First-principles data

r2SCAN+U+rVV10 gives the thallium copper manganese chloride TlCuMn₂Cl₆ (#15) an energy above hull of 111 meV/atom, a density of 3.69 g/cm³ and a formation energy with spin-orbit coupling of -1.216 eV/atom.
r²SCAN predicts that LaAg4Zn2 (I4/mmm) has a nearest neighbours (Zn–Zn) of 2.68 Å, a nearest neighbours (Ag–Ag) of 2.76 Å and a nearest neighbours (La–Ag) of 3.04 Å.
r²SCAN gives Ba5YO6 (C2/m) an elastic constant (C44) of 40.3 GPa, an elastic constant (C55) of 44.1 GPa, an elastic constant (C66) of 39.0 GPa, an elastic constant (C15) of 1.1 GPa, an elastic constant (C25) of -1.2 GPa and an elastic constant (C35) of 0.1 GPa.
r²SCAN predicts that the (1 1 1) facet of intermetallic ZrNb₉ (#83) has a surface energy of 2.27 J/m².
r²SCAN predicts that intermetallic CaYAg₂Ga₄ (#38) has a reflectance (450 nm) of 52 %, a reflectance (550 nm) of 56 %, a reflectance (633 nm) of 59 % and a reflectance (650 nm) of 60 %.
r2SCAN + SOC gives electrons in intermetallic Zr₂Pd₂AlBi (#122) (remark: The undoped crystal's own electrons and holes change the coefficient by 10 μV/K or more up to 10¹⁸ per cm³ at 600 K and up to 10¹⁹ at 900 K, and the second set's often at heavier doping and lower temperature too. Those values hang on the gap, and on giving electrons and holes the same relaxation time. HSE06 gives these bands a gap of 0.68 eV) a Seebeck coefficient at 600 K (doping 1e+18 per cm³) of -455 μV/K, a Seebeck coefficient at 600 K (doping 1e+19 per cm³) of -434 μV/K, a Seebeck coefficient at 600 K (doping 1e+20 per cm³) of -250 μV/K and a Seebeck coefficient at 600 K (doping 1e+21 per cm³) of -94 μV/K.
r²SCAN predicts that intermetallic MnAuAl₂ (#123) has a states at the Fermi level per eV per atom of its element (Mn 3d) of 0.56, a states at the Fermi level per eV per atom of its element (Au 5d) of 0.060 and a states at the Fermi level per eV per atom of its element (Al 3p) of 0.21.
r²SCAN predicts that intermetallic CaYCuZn (#216) has a wavelength (dip in reflectance) of 570 nm and a reflectance (dip in reflectance) of 32 %.